Simulation summary

1. indium gallium aluminum nitride In₂GaAlN₄ in Pm, no. 6: MACE-MPA-0 (machine-learned potential) unit cell volume 107.1 Å³, number of formula units Z 1, volume per atom 13.38 Å³
2. yttrium silver germanide YAg₆Ge₂ in P4/mmm, no. 123: r2SCAN unit cell volume (9 atoms) 167.9 Å³, volume per atom 18.66 Å³
3. Cu₂In₂S₃Se in C2, no. 5: PBEsol unit cell volume 345.4 Å³, number of formula units Z 2
4. Ti₃Pd₂PtGe₂Si in Amm2, no. 38: r2SCAN unit cell volume 274.9 Å³, number of atoms in the cell 18